When Cs$_3$Tm$_{11}$Te$_{18}$ (C2/m, no. 12) is calculated with DFT-HSE06 (remark: 4f levels left out), the theoretical minimum vertical gap between the valence and conduction bands is 1.53 eV, the theoretical band gap with SOC is 1.19 eV and the theoretical min. direct gap (incl. SOC) is 1.31 eV.